Computed values

Cr3B7O13F (space group No. 219) by r2SCAN+U -> F 2p electron count per atom (filled states) 5.8, VBM-referenced center of mass of the occupied F 2p partial DOS -1.97 eV
B20 PdAl, (110) face, 10.3 Å thin film by MEAM (force field) -> surface formation energy 1.54 J/m^2
P(010)/cubic GaN(110) heterointerface by r2SCAN+rVV10 with HSE06 band edges -> valence-band edge of P above that of GaN 3.40 eV, conduction-band edge of P above that of GaN 0.789 eV
BaMnIrO6 (space group No. 149) by r2SCAN+U and HSE06 -> static εr 15.3
Hf3Rh4Cu (space group No. 47) by r2SCAN -> ρ × λ (worst axis) 26.9 ×10⁻¹⁶ Ω m²
GdVO4, (100) thin film, ~7 Å thick, outermost O replaced by Se by PBEsol -> mean nearest-neighbour distance 1.898 Å, thickness t measured between outermost atomic centres 7.550 Å, nearest-neighbour separation between a substitutional atom and the host film 2.228 Å
Li4CuTaO6 (space group No. 5) by r2SCAN -> E_hull 34 meV/atom, cohesive energy per atom 5.13 eV per atom, calculated density 5.65 g/cc, energy of formation including the spin-orbit interaction -2.199 eV per atom
Y3RuI3 (space group No. 11) by r2SCAN+rVV10 -> ρ × λ (worst axis) 453 ×10⁻¹⁶ Ω m²